DFT (PBEsol) run on AuCaBaSb in F-43m finished: unit-cell volume (Z = 4) = 471.4 Å³